Task: estimate the r²SCAN+U result for cubic NiO (#225).
Answer: conventional cell volume 73.20 Å³ and number of formula units Z 4

Q: What does r²SCAN+rVV10 give for monoclinic KBiSn2F8 (#10)?
A: The conventional cell volume is 193.9 Å³ and the number of atoms in the cell is 12.

Task: estimate the r²SCAN+rVV10 result for cubic K2NiF6 (#225).
Answer: conventional cell volume (36 atoms) 500.4 Å³ and volume per atom 13.90 Å³

Q: What does r2SCAN give for triclinic LiLuHf4Zr15O39 (#1)?
A: The conventional cell volume (Z = 1) is 709.8 Å³.

Q: What does LDA give for monoclinic Sc2GeSiO7 (#8)?
A: The conventional cell volume (22 atoms) is 253.5 Å³ and the volume per atom is 11.52 Å³.

Task: estimate the r2SCAN result for trigonal SrSc2HfO6 (#164).
Answer: conventional cell volume 135.6 Å³, number of atoms in the cell 10 and volume per atom 13.56 Å³

Task: estimate the r²SCAN+rVV10 result for trigonal Li2MgAs2 (#157).
Answer: conventional cell volume 269.5 Å³, number of formula units Z 3 and volume per atom 17.97 Å³

Task: estimate the r2SCAN result for tetragonal Y2Cu2In (#127).
Answer: conventional cell volume (Z = 2) 210.8 Å³

Q: What does r2SCAN give for tetragonal TlAgMgHgS4 (#82)?
A: The conventional cell volume (Z = 2) is 399.5 Å³ and the volume per atom is 24.97 Å³.

Task: estimate the r²SCAN+rVV10 result for hexagonal Ra2Mn2Bi2O (#194).
Answer: conventional cell volume (14 atoms) 419.7 Å³ and volume per atom 29.98 Å³

Q: What does r2SCAN give for orthorhombic SrTa3O4 (#40)?
A: The conventional cell volume is 899.2 Å³ and the number of atoms in the cell is 64.

Task: estimate the PBEsol result for triclinic Na2YAgIBr5 (#1).
Answer: conventional cell volume 319.6 Å³ and number of atoms in the cell 10

Task: estimate the HISS+SOC result for trigonal ordered In0.5Ga0.5Sb0.25As0.75 (#156).
Answer: conventional cell volume (8 atoms) 212.9 Å³ and volume per atom 26.61 Å³

Task: estimate the r2SCAN result for triclinic Ag2AlGaSSe3 (#1).
Answer: conventional cell volume 190.0 Å³ and number of formula units Z 1

Task: estimate the r2SCAN result for hexagonal CaPtAu4 (#186).
Answer: conventional cell volume (Z = 2) 231.2 Å³ and volume per atom 19.27 Å³

Q: What does r2SCAN give for tetragonal MgZr2Ir2 (#127)?
A: The conventional cell volume (Z = 2) is 189.8 Å³.